Calculated properties

Measurements on GdC2 (I4/mmm) find a = 3.722, c = 6.295 Å.
Task: estimate the hybrid DFT (HSE06) result for tetragonal gadolinium dicarbide.
Answer: a 3.728 Å and c 6.250 Å

Task: estimate the HSE12s result for the neutral vanadium vacancy (site 3 of 3) in a sheet of WV3Se8 (supercell of 36 atoms) (remark: doubtful: this k-mesh is coarse for a metal).
Answer: work function φ 5.63 eV